DFT results

According to r2SCAN meta-GGA, NbV2C [Cmcm] has an elastic constant C44 of 167 GPa, an elastic constant C55 of 171 GPa and an elastic constant C66 of 151 GPa.
According to r2SCAN meta-GGA, YbTi2Al20 [Fd-3m] has an elastic constant C11 of 155 GPa, an elastic constant C12 of 61.6 GPa and an elastic constant C44 of 73.7 GPa.
According to r2SCAN meta-GGA, SrLa2Au [P4mm] has an elastic constant C11 of 57.3 GPa, an elastic constant C12 of 13.3 GPa, an elastic constant C13 of 14.4 GPa, an elastic constant C33 of 38.3 GPa, an elastic constant C44 of 15.3 GPa and an elastic constant C66 of 13.3 GPa.
According to r2SCAN meta-GGA, EuGeZn [#194] has an elastic constant C11 of 143 GPa, an elastic constant C12 of 27.1 GPa, an elastic constant C13 of 30.5 GPa, an elastic constant C33 of 68.5 GPa and an elastic constant C44 of 42.5 GPa.
At the r2SCAN meta-GGA level, β-O4SiSr2 [#14] shows an elastic constant C44 of 49.3 GPa, an elastic constant C55 of 36.7 GPa, an elastic constant C66 of 55.7 GPa, an elastic constant C15 of -9.7 GPa, an elastic constant C25 of -3.2 GPa and an elastic constant C35 of 1.3 GPa.
According to r²SCAN+rVV10, BiO5Ru [#1] has an elastic constant C44 of 19.4 GPa, an elastic constant C55 of 10.5 GPa, an elastic constant C66 of 9.8 GPa, an elastic constant C14 of -1.7 GPa, an elastic constant C15 of 4.7 GPa and an elastic constant C16 of 15.2 GPa.
At the r²SCAN+U level, CaCoP2O7 [P-1] shows an elastic constant C24 of 1.6 GPa, an elastic constant C25 of 6.4 GPa, an elastic constant C26 of -17.6 GPa, an elastic constant C34 of 2.7 GPa, an elastic constant C35 of -5.5 GPa and an elastic constant C36 of 1.0 GPa.
According to r2SCAN meta-GGA, TaSeO5 [P1] has an elastic constant C11 of 62.1 GPa, an elastic constant C12 of 22.6 GPa, an elastic constant C13 of 10.9 GPa, an elastic constant C22 of 92.6 GPa, an elastic constant C23 of 37.4 GPa and an elastic constant C33 of 102 GPa.